- C30H44P2PtS2 (space group P-1): r2SCAN+rVV10 unit cell volume 738.6 Å³, number of formula units Z 1
- CsI2F (space group P4/mmm, no. 123): r2SCAN unit cell volume (Z = 1) 155.3 Å³
- InAg2Y3 (space group P4/mmm, no. 123): HSEsol unit cell volume (Z = 1) 145.1 Å³, volume per atom 24.18 Å³
- Sn3GeO8 (space group Cm, no. 8): SevenNet-0 (machine-learned potential) unit cell volume 321.1 Å³, number of atoms in the cell 24
- KRb3Te2 (space group P-4m2, no. 115): HSE06 unit cell volume (6 atoms) 304.3 Å³, volume per atom 50.71 Å³
- CrScLiAs2 (space group Pnma, no. 62): r2SCAN+rVV10 unit cell volume (20 atoms) 364.2 Å³
- AuNiV6 (space group Pm-3, no. 200): r2SCAN unit cell volume 108.4 Å³, number of atoms in the cell 8
- MoBiN3 (space group Cmcm, no. 63): PBEsol unit cell volume (20 atoms) 283.3 Å³
- Sc2InAl5 (space group Amm2): r2SCAN unit cell volume 290.2 Å³, number of formula units Z 2, volume per atom 18.14 Å³
- SnTi3O8 (space group C222, no. 21): LDA unit cell volume (Z = 2) 282.2 Å³
- Se (space group P3121): r2SCAN+D3(BJ) (remark: doubtful: it relaxed to a cell whose proportions differ from the given one's by over 8%) unit cell volume 80.42 Å³, number of atoms in the cell 3
- TiB4O2N4 (space group P-1, no. 2): r2SCAN unit cell volume (66 atoms) 685.1 Å³